First-principles data

GaSc5Zn4 in P4/mmm was studied in r2SCAN, where its unscreened plasma energy of free electrons equals 3.88 eV, its least unscreened plasma energy over polarisations equals 3.41 eV, its lowest plasmon equals 13.56 eV, its sunlight absorbed by an opaque piece equals 47 %, its daylight through a 10 nm film equals 26 % and its width of hyperbolic range equals 0.00 eV.
Sr2PdSn6 in P-3m1 was studied in r2SCAN, where its unscreened plasma energy of free electrons equals 4.90 eV, its least unscreened plasma energy over polarisations equals 3.90 eV, its lowest plasmon equals 12.58 eV, its plasmonic quality −ε1/ε2 at 633 nm equals 0.26, its sunlight absorbed by an opaque piece equals 34 % and its daylight through a 10 nm film equals 22 %.
Hf3Ni2Zn9 in Immm was studied in r2SCAN, where its unscreened plasma energy of free electrons equals 3.96 eV, its least unscreened plasma energy over polarisations equals 3.00 eV, its lowest plasmon equals 15.19 eV, its plasmonic quality −ε1/ε2 at 633 nm equals 0.27, its sunlight absorbed by an opaque piece equals 40 % and its daylight through a 10 nm film equals 31 %.
Pd5SbZr in P4/mmm was studied in r2SCAN, where its unscreened plasma energy of free electrons equals 2.47 eV, its least unscreened plasma energy over polarisations equals 2.13 eV, its sunlight absorbed by an opaque piece equals 41 %, its daylight through a 10 nm film equals 13 %, its width of hyperbolic range equals 0.00 eV and its mean interband ε2 from 800 to 2500 nm equals 36.
In3LaZn in I4mm was studied in r2SCAN, where its unscreened plasma energy of free electrons equals 3.48 eV, its least unscreened plasma energy over polarisations equals 2.29 eV, its lowest plasmon equals 11.78 eV, its plasmonic quality −ε1/ε2 at 633 nm equals 0.13, its sunlight absorbed by an opaque piece equals 36 % and its daylight through a 10 nm film equals 16 %.
Within r2SCAN, CuPt6Zn5 in Immm is found to have a unscreened plasma energy of free electrons of 6.63 eV, a least unscreened plasma energy over polarisations of 5.94 eV, a plasmonic quality −ε1/ε2 at 633 nm of 0.33, a sunlight absorbed by an opaque piece of 34 %, a daylight through a 10 nm film of 28 % and a width of hyperbolic range of 0.00 eV.
MgSi2 in R-3m was studied in r2SCAN, where its unscreened plasma energy of free electrons equals 4.75 eV, its least unscreened plasma energy over polarisations equals 3.94 eV, its lowest plasmon equals 15.83 eV, its interband onset equals 0.79 eV, its sunlight absorbed by an opaque piece equals 55 % and its daylight through a 10 nm film equals 35 %.
Within r2SCAN+rVV10, Cl2La3Si3 in C2/m is found to have a unscreened plasma energy of free electrons of 1.86 eV, a least unscreened plasma energy over polarisations of 0.63 eV, a lowest plasmon of 12.18 eV, a sunlight absorbed by an opaque piece of 60 %, a daylight through a 10 nm film of 38 % and a width of hyperbolic range of 0.04 eV.
Within r2SCAN, Hf2SbSc in Cmcm is found to have a unscreened plasma energy of free electrons of 2.67 eV, a least unscreened plasma energy over polarisations of 2.08 eV, a lowest plasmon of 16.13 eV, a sunlight absorbed by an opaque piece of 50 %, a daylight through a 10 nm film of 32 % and a width of hyperbolic range of 0.00 eV.
Al2Ti5Zn in I4/mmm was studied in r2SCAN, where its unscreened plasma energy of free electrons equals 3.03 eV, its least unscreened plasma energy over polarisations equals 2.35 eV, its lowest plasmon equals 16.12 eV, its plasmonic quality −ε1/ε2 at 633 nm equals 0.12, its sunlight absorbed by an opaque piece equals 40 % and its daylight through a 10 nm film equals 24 %.
Lu3NiRh2 in P4/mmm was studied in r2SCAN, where its unscreened plasma energy of free electrons equals 5.01 eV, its least unscreened plasma energy over polarisations equals 4.47 eV, its lowest plasmon equals 11.63 eV, its plasmonic quality −ε1/ε2 at 633 nm equals 0.57, its sunlight absorbed by an opaque piece equals 39 % and its daylight through a 10 nm film equals 48 %.
Al3NbTi4 in P4/mmm was studied in r2SCAN, where its unscreened plasma energy of free electrons equals 2.19 eV, its least unscreened plasma energy over polarisations equals 1.66 eV, its lowest plasmon equals 16.83 eV, its sunlight absorbed by an opaque piece equals 41 %, its daylight through a 10 nm film equals 18 % and its width of hyperbolic range equals 0.00 eV.
Within r2SCAN, AgAu5 in Cmmm is found to have a unscreened plasma energy of free electrons of 8.35 eV, a plasmonic quality −ε1/ε2 at 633 nm of 7.0, a sunlight absorbed by an opaque piece of 19 %, a daylight through a 10 nm film of 63 %, a width of hyperbolic range of 0.00 eV and a mean interband ε2 from 800 to 2500 nm of 8.5.
Within r2SCAN, Cd2Re2O7 in Fd-3m is found to have a unscreened plasma energy of free electrons of 0.91 eV, a sunlight absorbed by an opaque piece of 67 %, a daylight through a 10 nm film of 84 % and a mean interband ε2 from 800 to 2500 nm of 18.
Within r2SCAN, Ge2In5La4 in P2/m is found to have a unscreened plasma energy of free electrons of 2.90 eV, a least unscreened plasma energy over polarisations of 2.59 eV, a lowest plasmon of 12.10 eV, a plasmonic quality −ε1/ε2 at 633 nm of 0.06, a sunlight absorbed by an opaque piece of 45 % and a daylight through a 10 nm film of 26 %.
Within r2SCAN, SbTi3 in Pm-3n is found to have a unscreened plasma energy of free electrons of 2.84 eV, a lowest plasmon of 17.86 eV, a plasmonic quality −ε1/ε2 at 633 nm of 0.15, a sunlight absorbed by an opaque piece of 42 %, a daylight through a 10 nm film of 24 % and a mean interband ε2 from 800 to 2500 nm of 42.
In2Pt3Sr in P6/mmm was studied in r2SCAN, where its unscreened plasma energy of free electrons equals 5.47 eV, its least unscreened plasma energy over polarisations equals 3.26 eV, its lowest plasmon equals 7.34 eV, its plasmonic quality −ε1/ε2 at 633 nm equals 0.69, its sunlight absorbed by an opaque piece equals 34 % and its daylight through a 10 nm film equals 35 %.
Ca2Ga2Ge in C2/m was studied in r2SCAN, where its unscreened plasma energy of free electrons equals 2.11 eV, its least unscreened plasma energy over polarisations equals 1.57 eV, its lowest plasmon equals 13.15 eV, its sunlight absorbed by an opaque piece equals 45 %, its daylight through a 10 nm film equals 19 % and its width of hyperbolic range equals 0.00 eV.
Within r2SCAN, CMo3Re2 in P4132 is found to have a unscreened plasma energy of free electrons of 2.28 eV, a plasmonic quality −ε1/ε2 at 633 nm of 0.03, a sunlight absorbed by an opaque piece of 35 %, a daylight through a 10 nm film of 14 % and a mean interband ε2 from 800 to 2500 nm of 71.
Within r2SCAN, AuPdScZn in F-43m is found to have a unscreened plasma energy of free electrons of 6.39 eV, a lowest plasmon of 11.69 eV, a plasmonic quality −ε1/ε2 at 633 nm of 2.4, a sunlight absorbed by an opaque piece of 29 %, a daylight through a 10 nm film of 60 % and a mean interband ε2 from 800 to 2500 nm of 40.
Au4YZn2Zr in P4/mmm was studied in r2SCAN, where its unscreened plasma energy of free electrons equals 5.62 eV, its least unscreened plasma energy over polarisations equals 5.53 eV, its lowest plasmon equals 12.33 eV, its plasmonic quality −ε1/ε2 at 633 nm equals 0.29, its sunlight absorbed by an opaque piece equals 36 % and its daylight through a 10 nm film equals 31 %.
Ag4Ga3Mg in C2/m was studied in r2SCAN, where its unscreened plasma energy of free electrons equals 7.83 eV, its least unscreened plasma energy over polarisations equals 7.65 eV, its lowest plasmon equals 10.86 eV, its plasmonic quality −ε1/ε2 at 633 nm equals 1.7, its sunlight absorbed by an opaque piece equals 17 % and its daylight through a 10 nm film equals 26 %.
B2Rh9Sn3Y3 in P-62m was studied in r2SCAN, where its unscreened plasma energy of free electrons equals 3.08 eV, its least unscreened plasma energy over polarisations equals 2.27 eV, its lowest plasmon equals 12.20 eV, its sunlight absorbed by an opaque piece equals 46 %, its daylight through a 10 nm film equals 24 % and its width of hyperbolic range equals 0.00 eV.
CuNiZn in Imm2 was studied in r2SCAN, where its unscreened plasma energy of free electrons equals 6.60 eV, its least unscreened plasma energy over polarisations equals 5.62 eV, its lowest plasmon equals 11.43 eV, its plasmonic quality −ε1/ε2 at 633 nm equals 0.54, its sunlight absorbed by an opaque piece equals 32 % and its daylight through a 10 nm film equals 28 %.